First-principles data

r2SCAN run on orthorhombic MgCo₆Ge₆ (space group Immm) finished: reflectance (450 nm) = 43 %, reflectance (550 nm) = 44 %, reflectance (633 nm) = 45 %, reflectance (650 nm) = 47 %
r2SCAN run on orthorhombic NbV₆Mo (space group Amm2) finished: quadrupole coupling size (Mo) = 0.657 MHz, highest NQR line (Mo) = 0.194 MHz
optB88-vdW run on rhombohedral Ca₂Pd₃Si (space group R3̄m), biaxially strained by -1% in the (112̄0) plane finished: density of states within about 0.2 eV of the Fermi level = 0.339 states/eV per atom, energy relative to the unstrained cell = 2.122 meV/atom, mean in-plane stress, positive in tension = -1.938 GPa
r2SCAN run on orthorhombic CuNi₆O₁₂ (space group Imm2) finished: formation energy = -0.92 eV/atom